At the r²SCAN level, MgInSn (space group P2/m, #10) shows an ε_2^inter(3 eV) of 9.8 and an ε_2^inter(5 eV) of 2.0.
According to r²SCAN, Sr2CuO4 (space group I4/mmm) has an ε_2^inter(3 eV) of 1.9 and an ε_2^inter(5 eV) of 0.20.
According to r²SCAN, Ca3Mg2Zn9 (space group Immm) has an ε_2^inter(0.5 eV) of 78, an ε_2^inter(0.75 eV) of 61, an ε_2^inter(1 eV) of 45, an ε_2^inter(1.25 eV) of 35, an ε_2^inter(1.5 eV) of 37 and an ε_2^inter(2 eV) of 20.
According to r²SCAN, L21 TbPd2Sn has an ε_2^inter(3 eV) of 8.9 and an ε_2^inter(5 eV) of 11.